Simulation summary

SrPtO3 [Cmcm, No. 63]
functional: DD-RSH-CAM with spin-orbit coupling
theoretical difference between the lowest direct and fundamental band gaps (E_dir − Eg) in DD-RSH-CAM: 0.02 eV

Cu3TaSe2S2 [Cmm2, No. 35]
functional: DD-RSH-CAM with spin-orbit coupling
theoretical difference between the lowest direct and fundamental band gaps (E_dir − Eg) in DD-RSH-CAM: 0.60 eV